Computed values

LaSF in P63/mmc / MS1 / conventional cell volume (6 atoms) 118.1 Å³
AgBiP2Se6 in P-31c, trigonal / r2SCAN+rVV10 / conventional cell volume 519.6 Å³ / number of formula units Z 2
Hf2O8TiZr in Pmm2, orthorhombic / SevenNet-l3i5 (machine-learned potential) / conventional cell volume 133.2 Å³ / number of formula units Z 1 / volume per atom 11.10 Å³
Al2BiO6Y in I-42m, tetragonal / PBEsol / conventional cell volume (20 atoms) 208.6 Å³ / volume per atom 10.43 Å³
AsAuSe in Pca2_1, orthorhombic / r2SCAN+rVV10 / conventional cell volume (Z = 4) 279.7 Å³
Cd2HgS2SnTe2 in Cm, monoclinic / HSE06 / conventional cell volume (16 atoms) 502.1 Å³
B3CSc4 in Cmcm, orthorhombic / r²SCAN / conventional cell volume 430.4 Å³ / number of formula units Z 4
AuPt5 in P-62m, hexagonal / HSE06 / conventional cell volume (Z = 1) 93.71 Å³
HgSnSr in P6_3mc, hexagonal / PBEsol / conventional cell volume (Z = 2) 167.6 Å³ / volume per atom 27.93 Å³
ThTaN3 in R-3c / r²SCAN / conventional cell volume (hexagonal axes) 393.0 Å³ / number of formula units Z 6 / volume per atom 13.10 Å³
H5La3Mn2Si2 in I4/mmm, tetragonal / r²SCAN / conventional cell volume 365.0 Å³ / number of formula units Z 2 / volume per atom 15.21 Å³
diamond cubic Si in Fd-3m / PBEsol / conventional cell volume (8 atoms) 161.1 Å³
Hf2PdSi2 in C2/m, monoclinic / r²SCAN / conventional cell volume (Z = 4) 330.3 Å³
Pu2ZnBi4 in P-4m2 / r²SCAN / conventional cell volume 204.3 Å³ / number of atoms in the cell 7
CaOSeZn in Cmc2_1, orthorhombic / r²SCAN / conventional cell volume (16 atoms) 304.0 Å³ / volume per atom 19.00 Å³
Pt2Ta in Pnma, orthorhombic / r²SCAN / conventional cell volume 190.7 Å³ / number of formula units Z 4
MnCu3 in Cmmm / PBEsol (remark: not the ground state) / conventional cell volume 95.48 Å³ / number of atoms in the cell 8
Rh2CdSn in Fm-3m / vdW-DF2 / conventional cell volume 297.9 Å³ / number of formula units Z 4
AsGa5Sb4 in Imm2, orthorhombic / PBE / conventional cell volume 574.0 Å³ / number of formula units Z 2
γ-indium monoselenide in R3m, rhombohedral / revTPSS (remark: it relaxed far from the starting structure) / conventional cell volume (hexagonal axes) 434.6 Å³ / number of atoms in the cell 12
C11H12Cl2N6O in P-1, triclinic / r2SCAN+rVV10 / conventional cell volume 633.0 Å³ / number of formula units Z 2
AlC2Hf in P-6m2, hexagonal / PBE / conventional cell volume (4 atoms) 54.16 Å³
Ba4Ca4F19H5Sr4 in P-42m, tetragonal / HSE06 / conventional cell volume (36 atoms) 599.0 Å³
germanium diselenide (GeSe2) in Ibam, orthorhombic / rev-vdW-DF2 / conventional cell volume 347.4 Å³ / number of formula units Z 4